r2SCAN meta-GGA gives Rh₅Sn in Cmmm a lowest zone-centre optic mode frequency (negative when imaginary) of 116.9 1/cm.

GGA-PBEsol predicts that Hg2Mg2Se3Te in P-4m2 has a lowest zone-centre optic mode frequency (negative when imaginary) of 17.02 1/cm.